compound & symmetry & case & functional & mean in-plane stress σ$_{∥}$ (positive = tensile) [GPa] \\
\hline
cubic Ba$_{6}$SnO$_{8}$ & Fm-3m & -3% equibiaxial strain in (001) & r2SCAN & -5.252 \\
orthorhombic TaNbMo$_{8}$ & Cmmm & +2% equibiaxial strain in (001) & HSE06 & 7.931 \\